Computed values

formula; space group; method; remark; ΔE_f [eV/atom]
Ni2HfSi2; I4/mmm, No. 139; TM; -; -0.9
PbPt2Si2; P63/mmc, No. 194; HSE06; -; -0.5
Pd9CoCr2; P4/mmm, No. 123; r2SCAN; -; -0.1
Pd3IrY2Ge4; P-4m2, No. 115; r2SCAN; -; -0.8
ilmenite-type SnMgO3; -; r²SCAN+D3(BJ); -; -2.4
Hg8SeS3Te4; C2; PBEsol+D3(BJ); doubtful: it includes the strain energy of another functional's geometry; -0.1
RuMnCaSi2; I-4m2, No. 119; r2SCAN; -; -0.6
MnSrO2; P2/c, No. 13; r2SCAN; -; -2.3
Y5Si3; P63/mcm; revPBE+D3; -; -0.8
PtAgSbS3; P212121, No. 19; r2SCAN; -; -0.3
Pt12Mg3Sb; P4/mmm, No. 123; r2SCAN; -; -0.5
CdZn4S4Se; I-4m2; PBEsol; -; -0.7